Crystal  Space group  Functional  Result
CsTl2Sn2Cl7  Imm2  r²SCAN+rVV10  nearest neighbours (Sn–Cl) 2.51 Å; nearest neighbours (Tl–Cl) 2.98 Å; nearest neighbours (Cs–Cl) 3.55 Å
yttrium copper boride Y2Cu6B  Fm-3m  PBEsol  lowest optical phonon at the zone centre (negative if imaginary) -53.54 cm⁻¹
LiBr7  P-1  r²SCAN+rVV10  electron mass (along a) 0.10 m_e; electron mass (normal to the ab plane) 17 m_e; electron mass (at 4° from the normal to the ac plane) 28 m_e
intermetallic ScTi5  P-62m  r²SCAN  hydrostatic bulk modulus 89.3 GPa